According to r2SCAN+U+rVV10, C$_{4}$H$_{12}$N$_{2}$O$_{10}$P$_{2}$V$_{2}$ (P2$_{1}$/c) has an electron occupation of the 2p subshell per nitrogen atom of 3.4, a mean energy of the filled nitrogen 2p states measured from the valence band edge of -8.35 eV, an electron occupation of the 1s subshell per hydrogen atom of 0.6, a mean energy of the filled hydrogen 1s states measured from the valence band edge of -6.99 eV, an electron occupation of the 3d subshell per vanadium atom of 3.0 and a mean energy of the filled vanadium 3d states measured from the valence band edge of -3.51 eV. At the DFT (r2SCAN) level, CaScHfPt$_{2}$ (I$\bar{4}$m2) shows an electron occupation of the 3d subshell per scandium atom of 1.9, a scandium 3d band centre (filled states only, Fermi level at zero) of -2.33 eV, an electron occupation of the 5d subshell per hafnium atom of 3.1, a hafnium 5d band centre (filled states only, Fermi level at zero) of -2.45 eV, an electron occupation of the 5d subshell per platinum atom of 8.9 and a platinum 5d band centre (filled states only, Fermi level at zero) of -4.01 eV.